Simulation summary

1. CrP (chromium phosphide) (space group I41md, no. 109): HSEsol unit-cell volume (8 atoms) 91.92 Å³
2. Cr3Si-type V3Pt: MEAM (force field) volume of the conventional unit cell (8 atoms) 112.1 Å³
3. Pb6Se4S (space group C2, no. 5): PBEsol unit cell volume (22 atoms) 634.7 Å³
4. MgZn2-type UNi2: SevenNet-0 (machine-learned potential) cell volume (Z = 4) 172.2 Å³
5. CuZn2InSe4 (space group I-42m, no. 121): HSE06+D3 unit cell volume 367.2 Å³, number of formula units Z 2
6. HfTiW4 (space group F-43m, no. 216): r²SCAN unit cell volume (24 atoms) 424.6 Å³, volume per atom 17.69 Å³
7. Ti3MoIr2 (space group Cmmm, no. 65): r²SCAN conventional cell volume (Z = 2) 179.5 Å³, volume per atom 14.96 Å³
8. SrCO3 (strontium carbonate) (space group P21/m, no. 11): MACE-MPA-0 (machine-learned potential) cell volume V (Z = 2) 140.1 Å³, volume per atom 14.01 Å³
9. LiGaC (space group F-43m, no. 216): PBEsol cell volume V 120.0 Å³, number of formula units Z 4
10. Pd2GeSi (space group P21/m, no. 11): SevenNet-0 (machine-learned potential) conventional cell volume (8 atoms) 126.0 Å³
11. SrAlBi2 (space group P4/mmm): HISS+SOC volume of the unit cell (Z = 1) 119.1 Å³
12. Cu2WTe4 (space group I-42m, no. 121): rev-vdW-DF2 unit cell volume (Z = 2) 388.2 Å³
13. Lu2TaNbO8 (space group P2, no. 3): PBE volume of the unit cell 146.9 Å³, number of formula units Z 1
14. PSBr3 (space group Pa-3): r²SCAN+D4 conventional cell volume 1246 Å³, number of atoms in the cell 40, volume per atom 31.16 Å³
15. C15 CaPt2 (space group Fd-3m, no. 227): r²SCAN cell volume (24 atoms) 447.9 Å³, volume per atom 18.66 Å³
16. SiGe (space group P4122, no. 91): MS2 unit-cell volume 170.9 Å³, number of formula units Z 4
17. P2S3 (diphosphorus trisulfide) (space group Pnma, no. 62): r²SCAN+D3(BJ) cell volume (20 atoms) 406.4 Å³
18. Ta2MoHg (space group Fm-3m, no. 225): r²SCAN+SOC unit cell volume (16 atoms) 283.4 Å³
19. face-centered cubic platinum: PBE unit cell volume 62.44 Å³, number of atoms in the cell 4
20. TlBi(AsO4)2 (space group Pm, no. 6): r²SCAN+rVV10 cell volume 162.7 Å³, number of formula units Z 1, volume per atom 13.56 Å³
21. Zr2Nb (space group I4/mmm): HSE06 conventional cell volume (6 atoms) 127.7 Å³, volume per atom 21.28 Å³
22. Y3Sc5O4 (space group C2, no. 5): PBEsol volume of the unit cell 403.6 Å³, number of atoms in the cell 24, volume per atom 16.82 Å³
23. Al8CO4N4 (space group P63mc): r²SCAN volume of the conventional unit cell 346.8 Å³, number of atoms in the cell 34, volume per atom 10.20 Å³
24. InAl2As3 (space group I-4m2, no. 119): PBEsol unit cell volume (Z = 2) 294.6 Å³